Q: What does HSE06 give for Sc₄CaSe₅ (C2/m, monoclinic)?
A: The computed bandgap energy is 0.00 eV.

Task: estimate the HSE06 result for Ag₃PrSe₃ (P-31m, trigonal) (remark: 4f levels left out).
Answer: computed bandgap energy 1.60 eV

Q: What does r2SCAN give for the Mg 2p core level of Mg2Si (Fm-3m) (reference: magnesium, in space group 194)?
A: The EB measured from E_VBM is 49.92 eV, the core-level ΔEb is 0.42 eV, the initial-state shift is -0.19 eV and the screening contribution to the core-level shift is 0.61 eV.

Q: What does r2SCAN give for RbPdS₂O₈ (P-1, triclinic)?
A: The Bader volume averaged over Rb sites is 25.5 Å³, the Bader volume averaged over Pd sites is 17.8 Å³, the Bader volume averaged over S sites is 3.7 Å³ and the Bader volume averaged over O sites is 15.7 Å³.

Q: What does r2SCAN+rVV10 with HSE06 band edges give for a vertical ZrSeS/PtSeTe heterostructure of monolayers (remark: unreliable, as it has next to no gap)?
A: The conduction band offset of ZrSeS with respect to PtSeTe is -0.965 eV.

Q: What does r2SCAN give for SrAu4In4 (P42/nmc)?
A: The L* is 86, the colour parameter a* is 1, the b* is 1 and the C*ab is 1.

Q: What does r2SCAN+rVV10 give for AuKSe₂ (P4/mbm, tetragonal)?
A: The mh* (ab plane) is 1.1 mₑ and the mh* along c is 4.8 mₑ.

Q: What does r2SCAN+rVV10 give for SnLaSb (Cmcm, orthorhombic)?
A: The bare conduction-electron plasma energy Ep is 3.97 eV, the minimum Drude plasma frequency over polarization directions is 2.92 eV, the ħω of the lowest plasmon is 13.96 eV, the plasmonic quality factor −ε1/ε2 at 633 nm is 0.22, the solar absorptance of an opaque sample is 38 % and the T_lum (film thickness 10 nm) is 25 %.